Task: estimate the PET-OMAD-S (machine-learned potential) result for Ba4O3F2 [C2/m].
Answer: volume of the unit cell (18 atoms) 415.9 Å³

Task: estimate the r2SCAN+rVV10 result for C3H8AgN5O2 [P21, monoclinic].
Answer: volume of the unit cell 358.7 Å³ and number of atoms in the cell 38

Task: estimate the PET-OMat-S (machine-learned potential) result for SnC (tin carbide) [P63mc, hexagonal].
Answer: volume of the unit cell (12 atoms) 196.8 Å³

Q: What does r2SCAN give for TaNbAl2F10 (tantalum niobium aluminum fluoride) [C2/m, monoclinic]?
A: The volume of the unit cell is 343.6 Å³ and the number of formula units Z is 2.

Task: estimate the PET-MAD-S 1.6 (machine-learned potential) result for Cu2O (copper oxide) [Pn-3m, cubic].
Answer: volume of the unit cell 76.31 Å³ and number of formula units Z 2

Task: estimate the PBEsol result for Ba2PbO4 [Pbam].
Answer: volume of the unit cell (14 atoms) 245.5 Å³

Q: What does PBE give for A15 GaMo3 [Pm-3n, cubic]?
A: The volume of the unit cell is 122.5 Å³, the number of atoms in the cell is 8 and the volume per atom is 15.31 Å³.

Task: estimate the PBEsol result for GaAlN2 (gallium aluminum nitride) [Ima2, orthorhombic].
Answer: volume of the unit cell 349.4 Å³, number of formula units Z 8 and volume per atom 10.92 Å³

Q: What does AM05 give for EuLi2GeS4 [I-42m, tetragonal]?
A: The volume of the unit cell is 319.4 Å³ and the number of atoms in the cell is 16.

Task: estimate the r2SCAN+rVV10 result for Ga3AsSe3 [Pmm2, orthorhombic].
Answer: volume of the unit cell (Z = 1) 169.1 Å³

Q: What does PBE+D3(BJ) give for Hf3Sn3S6Te4Se2 [P3, trigonal]?
A: The volume of the unit cell is 459.0 Å³ and the number of atoms in the cell is 18.

Q: What does r2SCAN give for Li2Ti3Br8 (lithium titanium bromide) [P3m1, trigonal]?
A: The volume of the unit cell (13 atoms) is 311.9 Å³.

Task: estimate the SevenNet-0 (machine-learned potential) result for ScInSe2 (scandium indium selenide) [R-3m, rhombohedral].
Answer: volume of the unit cell (hexagonal axes, Z = 3) 313.8 Å³

Task: estimate the rev-vdW-DF2 result for ScAs3Se4Te2 [Cm].
Answer: volume of the unit cell 512.1 Å³ and number of formula units Z 2

Task: estimate the r2SCAN+U result for MnF3 (manganese fluoride) [P6/mmm, hexagonal].
Answer: volume of the unit cell (12 atoms) 184.8 Å³

Task: estimate the SevenNet-0 (machine-learned potential) result for Ru3Ni [P-6m2].
Answer: volume of the unit cell 51.50 Å³ and number of atoms in the cell 4

Q: What does r2SCAN+U give for Mg2Ni3O5 (magnesium nickel oxide) [Immm, orthorhombic]?
A: The volume of the unit cell (Z = 2) is 183.8 Å³.

Task: estimate the MACE-MPA-0 (machine-learned potential) result for YScO3 [Pmm2].
Answer: volume of the unit cell 72.15 Å³ and number of atoms in the cell 5

Q: What does EAM (force field) give for Mo4Ag3 [Fmmm] (remark: doubtful: it relaxed to a cell whose proportions differ from the given one's by over 8%)?
A: The volume of the unit cell is 466.9 Å³ and the number of atoms in the cell is 28.

Task: estimate the rev-vdW-DF2 result for TaB [Fm-3m].
Answer: volume of the unit cell (Z = 4) 96.44 Å³ and volume per atom 12.06 Å³

Task: estimate the PET-OMAD-S (machine-learned potential) result for RhPTe [P213].
Answer: volume of the unit cell (Z = 4) 218.1 Å³

Task: estimate the PET-OMAD-S (machine-learned potential) result for TaVN2 (tantalum vanadium nitride) [P-6, hexagonal].
Answer: volume of the unit cell (12 atoms) 121.7 Å³

Q: What does r2SCAN give for the Gd-Mg-Co-Cu compound Gd6MgCoCu [Immm, orthorhombic]?
A: The volume of the unit cell (Z = 4) is 981.7 Å³ and the volume per atom is 27.27 Å³.

Task: estimate the mBEEF result for AuBiO4 [I-4].
Answer: volume of the unit cell (12 atoms) 199.6 Å³

Q: What does MACE-MPA-0 (machine-learned potential) give for In5P2As2Sb [C2]?
A: The volume of the unit cell is 587.5 Å³ and the number of formula units Z is 2.

Q: What does MACE-MPA-0 (machine-learned potential) give for the Ca-Ir-Ag compound Ca2Ir2Ag [Immm, orthorhombic]?
A: The volume of the unit cell (Z = 2) is 218.4 Å³.

Q: What does r2SCAN give for Y3PSb2 [I4/mmm, tetragonal]?
A: The volume of the unit cell (Z = 2) is 331.4 Å³ and the volume per atom is 27.61 Å³.

Task: estimate the r2SCAN result for BaCaMn2O6 (barium calcium manganese oxide) [P-62c, hexagonal].
Answer: volume of the unit cell 236.8 Å³, number of formula units Z 2 and volume per atom 11.84 Å³

Task: estimate the r2SCAN result for CaF2-type Al2Pt.
Answer: volume of the unit cell 205.6 Å³ and number of formula units Z 4

Task: estimate the WC result for AuZn2Ga [P4/mmm].
Answer: volume of the unit cell 63.21 Å³, number of formula units Z 1 and volume per atom 15.80 Å³

Q: What does r2SCAN give for CaRe4Si2 (calcium rhenium silicide) [P42/mnm, tetragonal]?
A: The volume of the unit cell is 223.0 Å³ and the number of atoms in the cell is 14.

Task: estimate the rev-vdW-DF2 result for PtBr2I2 [Cmmm, orthorhombic].
Answer: volume of the unit cell 299.6 Å³, number of formula units Z 2 and volume per atom 29.96 Å³